RbSr2Cr2F11 (space group I4/mmm)
functional: r2SCAN+SOC
Cr orbital moment for magnetization along the c axis: -0.024 Bohr magnetons
m_orb(Cr) for M ∥ a: -0.025 Bohr magnetons

Mn2Ir6B (space group Fm-3m)
functional: r2SCAN+SOC
Ir orbital moment for magnetization along the c axis: -0.043 Bohr magnetons
m_orb(Ir) for M ∥ a: -0.038 Bohr magnetons

Al1 O6 Ru1 Sr2 (space group Fm-3m, no. 225)
functional: r2SCAN+SOC
O orbital moment for magnetization along the c axis: 0.003 Bohr magnetons
m_orb(O) for M ∥ a: 0.003 Bohr magnetons

KVCl3 (space group P63/mmc)
functional: r2SCAN+SOC
V orbital moment for magnetization along the c axis: -0.023 Bohr magnetons
V orbital magnetic moment (spin quantization axis along b): -0.020 Bohr magnetons

B3 Mn1 Mo1 (space group Cmcm, no. 63)
functional: r2SCAN+SOC
Mo orbital moment for magnetization along the c axis: -0.003 Bohr magnetons
m_orb(Mo) for M ∥ a: -0.002 Bohr magnetons

Fe1 Hf2 Ru1 (space group P4/mmm, no. 123)
functional: r2SCAN+SOC
m_orb(Fe) for M ∥ a: 0.009 Bohr magnetons

Cr3 Mn1 Nb2 (space group R-3m, no. 166)
functional: r2SCAN+SOC
Nb orbital magnetic moment (spin quantization axis along [110]): 0.002 Bohr magnetons
Cr orbital magnetic moment (spin quantization axis along [110]): -0.018 Bohr magnetons

Fe1 Hf4 Ru3 (space group Pmmm, no. 47)
functional: r2SCAN+SOC
Fe orbital magnetic moment (spin quantization axis along b): 0.006 Bohr magnetons
Fe orbital moment for magnetization along the c axis: 0.010 Bohr magnetons

Cr1 K2 O3 (space group C2/c, no. 15)
functional: r2SCAN+SOC
Cr orbital magnetic moment (spin quantization axis along b): -0.030 Bohr magnetons

Fe1 Ni1 Pt2 (space group P4/mmm, no. 123)
functional: r2SCAN+SOC
Ni orbital moment for magnetization along the c axis: 0.067 Bohr magnetons

Au1 Fe4 Hf1 (space group F-43m, no. 216)
functional: r2SCAN+SOC
m_orb(Hf) for M ∥ a: -0.047 Bohr magnetons
m_orb(Fe) for M ∥ a: 0.044 Bohr magnetons
m_orb(Au) for M ∥ a: 0.047 Bohr magnetons

Al5 Co1 Rh4 (space group P4/mmm, no. 123)
functional: r2SCAN+SOC
Co orbital moment for magnetization along the c axis: 0.020 Bohr magnetons

As2 Co2 Y1 (space group P4/nmm, no. 129)
functional: r2SCAN+SOC
Y orbital moment for magnetization along the c axis: -0.002 Bohr magnetons

Ta2Co2Zn (space group P4/mbm)
functional: r2SCAN+SOC
Ta orbital moment for magnetization along the c axis: 0.000 Bohr magnetons
Co orbital moment for magnetization along the c axis: 0.040 Bohr magnetons
m_orb(Ta) for M ∥ a: -0.004 Bohr magnetons
m_orb(Co) for M ∥ a: 0.044 Bohr magnetons

C1b MnCoSb
functional: r2SCAN+SOC
m_orb(Mn) for M ∥ a: 0.020 Bohr magnetons
m_orb(Co) for M ∥ a: 0.074 Bohr magnetons

RbSrCrO4 (space group P21/m)
functional: r2SCAN+SOC
Cr orbital magnetic moment (spin quantization axis along [0.14 0 1]): -0.009 Bohr magnetons
Cr orbital magnetic moment (spin quantization axis along b): -0.007 Bohr magnetons

Co2 Ir2 Ru1 (space group C2/m, no. 12)
functional: r2SCAN+SOC
Co orbital magnetic moment (spin quantization axis along b): 0.071 Bohr magnetons

Ba1 Ni1 Rh2 (space group R3m, no. 160)
functional: r2SCAN+SOC
m_orb(Ni) for M ∥ a: 0.060 Bohr magnetons

Au2 Mn2 Pd2 Pt1 (space group C2/m, no. 12)
functional: r2SCAN+SOC
Pd orbital magnetic moment (spin quantization axis along b): 0.010 Bohr magnetons

As1 Fe1 Mo1 (space group Pnma, no. 62)
functional: r2SCAN+SOC
m_orb(Fe) for M ∥ a: 0.047 Bohr magnetons
Fe orbital magnetic moment (spin quantization axis along b): 0.050 Bohr magnetons

LaCo2Ge (space group P63/mmc)
functional: r2SCAN+SOC
Co orbital moment for magnetization along the c axis: 0.051 Bohr magnetons
m_orb(Co) for M ∥ a: 0.082 Bohr magnetons

Ba1 Co1 O6 Rh1 (space group P1, no. 1)
functional: r2SCAN+SOC
Co orbital magnetic moment (spin quantization axis along [0.74 −0.75 1]): 0.028 Bohr magnetons
Rh orbital magnetic moment (spin quantization axis along [0.74 −0.75 1]): 0.010 Bohr magnetons
Co orbital magnetic moment (spin quantization axis along [1 −0.96 −0.56]): 0.029 Bohr magnetons
Rh orbital magnetic moment (spin quantization axis along [1 −0.96 −0.56]): 0.018 Bohr magnetons

Co1 Rh6 Zn1 (space group C2/m, no. 12)
functional: r2SCAN+SOC
Co orbital magnetic moment (spin quantization axis along b): 0.079 Bohr magnetons

Mo4 Pd1 V5 (space group P4/mmm, no. 123)
functional: r2SCAN+SOC
Pd orbital moment for magnetization along the c axis: 0.006 Bohr magnetons
m_orb(Pd) for M ∥ a: 0.001 Bohr magnetons